{"formula": "CsUAuSe3", "sg": "Cmcm", "xc": "GGA-PBEsol", "unit-cell volume (Z = 4) [Å³]": 688.2, "volume per atom [Å³]": 28.67}
{"formula": "CuSn2", "sg": "Fm-3m", "xc": "MS2", "unit-cell volume (12 atoms) [Å³]": 256.9, "volume per atom [Å³]": 21.41}
{"formula": "NbSi5C5Sn", "sg": "Pm", "xc": "GGA-PBEsol", "unit-cell volume (Z = 1) [Å³]": 162.7}
{"formula": "K2LiMnP2", "sg": "P-4m2", "xc": "GGA-PBE", "unit-cell volume (6 atoms) [Å³]": 137.2}
{"formula": "Ge3STe5", "sg": "P3m1", "xc": "r²SCAN+rVV10", "unit-cell volume (9 atoms) [Å³]": 234.7, "volume per atom [Å³]": 26.08}
{"formula": "MgO", "sg": "Fm-3m", "xc": "r²SCAN", "unit-cell volume [Å³]": 73.82, "number of formula units Z": 4}
{"formula": "KCuTeO5", "sg": "P21/m", "xc": "r²SCAN+rVV10", "unit-cell volume [Å³]": 240.2, "number of atoms in the cell": 16}
{"formula": "CsNb3S6", "sg": "P-62m", "xc": "r²SCAN+rVV10", "unit-cell volume (20 atoms) [Å³]": 515.2, "volume per atom [Å³]": 25.76}
{"formula": "SiSn", "sg": "P-3m1", "xc": "CHGNet 0.3.0 (machine-learned potential)", "unit-cell volume [Å³]": 221.1, "number of formula units Z": 4}
{"formula": "2H-stannic sulfide", "sg": "P-3m1", "xc": "r²SCAN", "unit-cell volume (Z = 1) [Å³]": 73.32, "volume per atom [Å³]": 24.44}
{"formula": "Mg2RuH6", "sg": "Fm-3m", "xc": "r²SCAN", "unit-cell volume (Z = 4) [Å³]": 288.4, "volume per atom [Å³]": 8.010}
{"formula": "Fe2Ga2TiN5", "sg": "P1", "xc": "r²SCAN", "unit-cell volume (Z = 1) [Å³]": 115.6}
{"formula": "ordered InP0.875As0.125", "sg": "R3", "xc": "GGA-PBE", "unit-cell volume (hexagonal axes, 48 atoms) [Å³]": 1170, "volume per atom [Å³]": 24.38}
{"formula": "YHfCu2Ga2", "sg": "P-6m2", "xc": "r²SCAN", "unit-cell volume (Z = 1) [Å³]": 106.0, "volume per atom [Å³]": 17.67}
{"formula": "tetragonal yttrium oxide fluoride", "xc": "r²SCAN", "unit-cell volume (6 atoms) [Å³]": 80.09, "volume per atom [Å³]": 13.35}
{"formula": "In4NPSb2", "sg": "R3m", "xc": "GGA-PBEsol", "unit-cell volume (hexagonal axes) [Å³]": 647.9, "number of atoms in the cell": 24}
{"formula": "SrSnTe2", "sg": "P4/mmm", "xc": "PET-OMAD-S (machine-learned potential)", "unit-cell volume (4 atoms) [Å³]": 134.8, "volume per atom [Å³]": 33.71}
{"formula": "Tl2LuYTe4", "sg": "I-42m", "xc": "HSEsol", "unit-cell volume (Z = 2) [Å³]": 530.9, "volume per atom [Å³]": 33.18}
{"formula": "disodium peroxide", "sg": "P-62m", "xc": "HSE", "unit-cell volume [Å³]": 147.5, "number of atoms in the cell": 12}
{"formula": "ordered Ga0.25Sc0.25In0.5N", "sg": "I-4m2", "xc": "r²SCAN", "unit-cell volume (16 atoms) [Å³]": 186.5}
{"formula": "HfWO4", "sg": "I41md", "xc": "mBEEF", "unit-cell volume (24 atoms) [Å³]": 281.7, "volume per atom [Å³]": 11.74}
{"formula": "trigonal tellurium", "xc": "PBE+SOC", "unit-cell volume [Å³]": 106.0, "number of atoms in the cell": 3}
{"formula": "vacancy-ordered double perovskite cesium hexabromoplatinate(IV)", "xc": "optB88-vdW", "unit-cell volume [Å³]": 1214, "number of atoms in the cell": 36}
{"formula": "ordered GeSe0.5S0.5", "sg": "P21/m", "xc": "r²SCAN+D4", "unit-cell volume (8 atoms) [Å³]": 180.7}
{"formula": "alpha-cristobalite silicon(IV) oxide", "xc": "GGA-PBEsol", "unit-cell volume (12 atoms) [Å³]": 177.6, "volume per atom [Å³]": 14.80}
{"formula": "CaC2-type lutetium dicarbide", "xc": "r²SCAN+rVV10", "unit-cell volume [Å³]": 75.36, "number of atoms in the cell": 6}
{"formula": "Ru2FeV", "sg": "Fm-3m", "xc": "PET-OMat-S (machine-learned potential)", "unit-cell volume (Z = 4) [Å³]": 215.0}
{"formula": "cubic CsPbCl3", "sg": "Pm-3m", "xc": "PET-OMAD-S+D3(BJ) (machine-learned potential)", "unit-cell volume (5 atoms) [Å³]": 171.2}
{"formula": "zinc metasilicate", "sg": "R32", "xc": "GGA-PBE", "unit-cell volume (hexagonal axes) [Å³]": 275.9, "number of atoms in the cell": 30, "volume per atom [Å³]": 9.196}
{"formula": "Zr2CN", "sg": "P4/mmm", "xc": "GGA-PBE", "unit-cell volume [Å³]": 50.36, "number of atoms in the cell": 4}
{"formula": "RbCoSn3O8", "sg": "Cm", "xc": "PBE+U", "unit-cell volume [Å³]": 347.9, "number of atoms in the cell": 26}
{"formula": "TiMo2Al2", "sg": "P4/mbm", "xc": "PET-OMat-S (machine-learned potential)", "unit-cell volume [Å³]": 156.7, "number of atoms in the cell": 10}